Simulation summary

At the r2SCAN meta-GGA level, InGa4Sb5 (I-4m2) shows a unit cell volume of 602.6 Å³, a number of formula units Z of 2 and a volume per atom of 30.13 Å³. According to DFT (PBEsol), RuTa$_3$ (Pm$\bar{3}$n) has a unit cell volume (8 atoms) of 133.2 Å³ and a volume per atom of 16.65 Å³. At the r2SCAN meta-GGA level, MgSrBaAs$_2$ (Cmc2$_1$) shows a unit cell volume (Z = 4) of 611.8 Å³. According to r2SCAN meta-GGA, cubic K$_2$SiH$_6$ has a unit cell volume of 467.3 Å³ and a number of formula units Z of 4. According to PET-OMat-S (machine-learned potential), Al$_3$NiCoAg (P3m1) has a unit cell volume of 80.10 Å³, a number of atoms in the cell of 6 and a volume per atom of 13.35 Å³. At the BLYP level, zinc blende AlP (F$\bar{4}$3m) shows a unit cell volume (Z = 4) of 172.1 Å³ and a volume per atom of 21.51 Å³. At the DFT (PBEsol) level, WMo4Ni (P-1) shows a unit cell volume of 88.35 Å³, a number of atoms in the cell of 6 and a volume per atom of 14.73 Å³. According to HSE06 hybrid DFT, ZnLiAs (Cmc2$_1$) has a unit cell volume of 201.9 Å³ and a number of atoms in the cell of 12.